Calculated properties

[DFT-r2SCAN] Ba2KNH2 [R-3m]: conventional cell volume (hexagonal axes, Z = 3) = 410.9 Å³
[OFR2] Al3Ru2Mg [P4/mmm]: cell volume (Z = 1) = 87.28 Å³, volume per atom = 14.55 Å³
[DFT-PBEsol] Sc3O4At [P4/mmm]: unit cell volume = 121.5 Å³, number of formula units Z = 1
[PET-MAD-S 1.6 (machine-learned potential)] NbLiSe3 [C2]: cell volume V (Z = 2) = 220.7 Å³
[r2SCAN+rVV10] ordered ZnTe0.5S0.5 [I-42d]: unit cell volume = 373.9 Å³, number of atoms in the cell = 16
[DFT-PBEsol] SnAlBa2As [P21/m]: unit-cell volume = 349.9 Å³, number of atoms in the cell = 10
[rSCAN] Au2CaSi2 [I4/mmm]: cell volume (Z = 2) = 188.7 Å³
[DFT-r2SCAN] Au7Nb5 [P3m1]: volume of the conventional unit cell = 207.7 Å³, number of formula units Z = 1, volume per atom = 17.31 Å³